With Boltzmann equation in the hybrid HSE06, with Be's mass set to 24.3, we obtain for AlCoBeO₄ (P4₁22) (temperature: 300, mass of: Be, mass: 24.3) a direction-averaged lattice thermal conductivity κ_lat at room temperature from the HSE06 phonon BTE with one element's atomic mass altered of 36.66 W m-1 K-1, a largest eigenvalue of the κ_l tensor at room temperature (Peierls–Boltzmann equation, HSE06, mass of one species rescaled) of 38.50 W m-1 K-1, a phonon thermal conductivity κ_ph in the lowest-κ direction at room temperature, from the Boltzmann equation with the HSE06 hybrid functional and a modified mass for one element of 35.74 W m-1 K-1, a lattice thermal conductivity anisotropy ratio κ_max/κ_min at room temperature (BTE, HSE06, one element's mass changed) of 1.08, an average isotopically pure lattice thermal conductivity at room temperature (BTE, HSE06, atomic mass of one element changed) of 36.80 W m-1 K-1 and a HSE06-BTE average phonon linewidth normalized by frequency at room temperature with mass substitution on one element of 0.67 %.